DFT results

formula  theory  remark  phonon entropy Sph (T = 300 K) [k_B per atom]  ZPVE [meV/atom]
amorphous Al55Ca26P19 oxide  r2SCAN+rVV10  a learned potential made the glass  1.88  88.8
Fe₆₂B₃₃Ni₅ glass  DFT (r2SCAN)  a learned potential made the glass  2.62  57.4
amorphous Hf82Sc12Si6 oxynitride with 30% N  r2SCAN+rVV10  a learned potential made the glass  2.42  69.6
amorphous Hf80Ta20 oxide  r2SCAN+rVV10  a learned potential made the glass  2.45  68.4
amorphous 55SiO₂-39.2MgO-5.8Al₂O₃ (mol%)  r2SCAN+rVV10  a learned potential made the glass  1.76  93.7
amorphous C₄₁Si₃₉N₁₃O₇ (mass density 2.547 g cm⁻³)  r2SCAN+rVV10  a learned potential made the glass  1.31  108
amorphous As₃₈Se₆₂  r2SCAN+rVV10  a learned potential made the glass  5.08  25.9
amorphous 33.3Ga₂O₃-66.7HfO₂ (mol%)  r2SCAN+rVV10  a learned potential made the glass  2.41  68.9
amorphous Zr67W33  DFT (r2SCAN)  a learned potential made the glass; some cells are partly ordered  4.71  24.6
amorphous As₉Se₅₁Te₄₀  r2SCAN+rVV10  a learned potential made the glass  5.68  20.7
amorphous Hf₀.₆₇Al₀.₃₃O₁.₄₇₅N₀.₂₄  r2SCAN+rVV10  a learned potential made the glass  2.20  74.5
amorphous Si70La13Zr10P7 oxide  r2SCAN+rVV10  a learned potential made the glass  1.95  95.2
amorphous 88.5TiO₂-4.2Bi₂O₃-7.3SiO₂ (mol%)  r2SCAN+rVV10  a learned potential made the glass  2.12  75.1
amorphous 88.9SnO₂-11.1Al₂O₃ (mol%)  r2SCAN+rVV10  a learned potential made the glass  2.20  72.9
amorphous Ni50B33W17  DFT (r2SCAN)  a learned potential made the glass  2.90  55.1
amorphous Si50Al36Ti14 oxide  r2SCAN+rVV10  a learned potential made the glass  1.74  95.8
amorphous 45Ga₂O₃-21.7In₂O₃-33.3ZnO (mol%)  r2SCAN+rVV10  a learned potential made the glass  2.53  65.8
amorphous Si10Al7Te83 oxide  r2SCAN+rVV10  a learned potential made the glass  2.73  67.0
amorphous Si₀.₇Y₀.₂₄Al₀.₀₆O₀.₇₄N₀.₇₄  r2SCAN+rVV10  a learned potential made the glass  1.67  97.1
amorphous Fe50Ni33P17  DFT (r2SCAN)  a learned potential made the glass  3.52  38.3
amorphous W80La20  DFT (r2SCAN)  a learned potential made the glass; the alloy has partly unmixed  5.04  22.3
amorphous Hf62Zr38 oxynitride with 47% N  r2SCAN+rVV10  a learned potential made the glass  2.42  67.9
amorphous Co55B23Cr22  DFT (r2SCAN)  a learned potential made the glass  2.90  51.0
amorphous 65SiO₂-35SrO (mol%)  r2SCAN+rVV10  a learned potential made the glass  2.16  88.6